DFT results

ordered Hf₀.₅Zr₀.₅Zn (space group Fm3̄m, #225); r²SCAN (remark: metallic, and in good metals electrons carry most of the heat); electronic thermal conductivity LσT at 300 K (Wiedemann–Franz): 30 W/m-K; Pugh ratio (K/G): 2.25; compressional wave velocity: 4.55 km s⁻¹; shear sound velocity: 2.40 km s⁻¹; average elastic wave velocity vm: 2.69 km s⁻¹; Debye temperature (ΘD): 305 K; minimum lattice thermal conductivity κ_min: 0.76 W/m-K
Pd₂V (space group Immm, #71); r²SCAN (remark: metallic, and in good metals electrons carry most of the heat); electronic thermal conductivity LσT at 300 K (Wiedemann–Franz): 45 W/m-K; Pugh ratio (K/G): 2.30; compressional wave velocity: 5.28 km s⁻¹; shear sound velocity: 2.77 km s⁻¹; average elastic wave velocity vm: 3.10 km s⁻¹; Debye temperature (ΘD): 379 K; minimum lattice thermal conductivity κ_min: 1.0 W/m-K
Ga₂LaSi₂ (space group P3̄m1, #164); r²SCAN (remark: metallic, and in good metals electrons carry most of the heat); electronic thermal conductivity LσT at 300 K (Wiedemann–Franz): 19 W/m-K; Pugh ratio (K/G): 2.27; compressional wave velocity: 4.76 km s⁻¹; shear sound velocity: 2.51 km s⁻¹; average elastic wave velocity vm: 2.81 km s⁻¹; Debye temperature (ΘD): 299 K; minimum lattice thermal conductivity κ_min: 0.70 W/m-K
cubic dizirconium carbide; r²SCAN (remark: metallic, and in good metals electrons carry most of the heat); electronic thermal conductivity LσT at 300 K (Wiedemann–Franz): 35 W/m-K; Pugh ratio (K/G): 1.84; compressional wave velocity: 6.10 km s⁻¹; shear sound velocity: 3.42 km s⁻¹; average elastic wave velocity vm: 3.81 km s⁻¹; Debye temperature (ΘD): 437 K; minimum lattice thermal conductivity κ_min: 1.1 W/m-K